{"compound": "vertical phosphorene/PtO₂ heterostructure of monolayers", "method": "r2SCAN+rVV10", "interlayer binding energy [meV Å⁻²]": 18.68, "interface spacing [angstrom]": 2.998}
{"compound": "vertical HfSSe/PtSeTe heterostructure of monolayers", "method": "r2SCAN+rVV10", "remark": "unreliable, as it has next to no gap", "interlayer binding energy [meV Å⁻²]": 14.5, "interface spacing [angstrom]": 3.63, "interfacial dipole [eV]": 0.158}
{"compound": "vertical YOI/WTeSe heterostructure of monolayers", "method": "r2SCAN+rVV10", "interlayer binding energy [meV Å⁻²]": 13.5, "interface spacing [angstrom]": 3.69, "interfacial dipole [eV]": -0.0805}
{"compound": "HfSe3 on PbI2", "method": "r2SCAN+rVV10", "interlayer binding energy [meV Å⁻²]": 11.55, "interface spacing [angstrom]": 3.655}
{"compound": "SnS2 on arsenene", "method": "r2SCAN+rVV10", "interlayer binding energy [meV Å⁻²]": 11.8, "interface spacing [angstrom]": 3.55, "interfacial dipole [eV]": -0.0290}
{"compound": "MoSeS on ZrSeS", "method": "r2SCAN+rVV10", "interlayer binding energy [meV Å⁻²]": 15.39, "interface spacing [angstrom]": 3.346, "interfacial dipole [eV]": -0.012}
{"compound": "vertical SnSe₂/ZrSSe heterostructure of monolayers", "method": "r2SCAN+rVV10", "interlayer binding energy [meV Å⁻²]": 13.3, "interface spacing [angstrom]": 3.47, "interfacial dipole [eV]": -0.0725}
{"compound": "vertical Mo₀.₅W₀.₅Te₂/MoSTe heterostructure of monolayers", "method": "r2SCAN+rVV10", "interlayer binding energy [meV Å⁻²]": 17.48, "interface spacing [angstrom]": 3.945, "interfacial dipole [eV]": 0.042}
{"compound": "vertical PtSe₂/MoTeSe heterostructure of monolayers", "method": "r2SCAN+rVV10", "interlayer binding energy [meV Å⁻²]": 16.2, "interface spacing [angstrom]": 3.45, "interfacial dipole [eV]": 0.0155}